Computed values

Q: What does r²SCAN with HSE06 band edges give for K vacancy in KNaSmTaO5 (P4/nmm) (in the growth that favours it most) (remark: further charges may be stable)?
A: The formation energy with Fermi level at valence band top (charge 0) is 1.46 eV and the formation energy with Fermi level at valence band top (charge -1) is 2.59 eV.

Task: estimate the HSE result for C3H11ClNOP (P-1).
Answer: computed least direct gap 6.63 eV and computed band gap with spin-orbit coupling 6.58 eV

Task: estimate the r²SCAN+rVV10 result for Ag7SbTe6 (R3).
Answer: elastic constant (C11) 47.5 GPa, elastic constant (C12) 38.3 GPa, elastic constant (C13) 31.7 GPa, elastic constant (C33) 76.1 GPa, elastic constant (C44) 23.9 GPa and elastic constant (C14) 0.6 GPa

Task: estimate the r²SCAN result for the random-alloy phase of Y6W0.5Te0.5O12 (R-3).
Answer: mixing energy 0.0 meV/atom, interaction parameter 0.003 eV per shared site, density 5.69 g/cm³ and volume above Vegard's law 0.0 %

Q: What does TASK give for Ti3ZrC3N (R3m)?
A: The density of states within about 0.4 eV of the Fermi level is 0.174 states/eV per atom.

Q: What does r²SCAN+rVV10 give for Sn2MgSe4 (C2)?
A: The energy above hull is 130 meV/atom, the cohesive energy is 3.41 eV/atom, the density is 4.66 g/cm³ and the formation energy with spin-orbit coupling is -0.613 eV/atom.

Task: estimate the r²SCAN+SOC result for BiFe(BO3)2 (R-3).
Answer: magnetic anisotropy constant 0.030 MJ/m³ and magnetic anisotropy energy 0.021 meV per magnetic atom

Task: estimate the r²SCAN+rVV10 result for Cu4S5 (R3m).
Answer: net magnetic moment 0.00 μB/atom